Calculated properties

RhTa in P4/mmm
functional: r2SCAN
total magnetic moment per formula unit: 0.00 μB

Zn3CuNi12 in P4/mmm
functional: r2SCAN
total magnetic moment per formula unit: 6.02 μB